First-principles data

Formula, Space group, Functional, Result
La2FeO5, #62, r2SCAN+U, unit cell volume (Z = 4) 485.4 Å³; volume per atom 15.17 Å³
ordered Sn1.5Ge0.5C, #156, PET-OMAD-S (machine-learned potential), unit cell volume 234.7 Å³; number of atoms in the cell 12; volume per atom 19.56 Å³
LuTaO4, #1, PBE, unit cell volume 310.1 Å³; number of atoms in the cell 24
PbSi7C5Ge3, #6, PBEsol, unit cell volume (16 atoms) 230.3 Å³
TiAl3, P63/mmc, HSE06, unit cell volume (8 atoms) 124.9 Å³
Cu7In, #225, HSE06, unit cell volume (Z = 4) 423.3 Å³
ScBi2AlGaN5, #8, SOGGA, unit cell volume 289.8 Å³; number of formula units Z 2
GeSi2, #164, MACE-MPA-0 (machine-learned potential), unit cell volume 127.9 Å³; number of formula units Z 2; volume per atom 21.31 Å³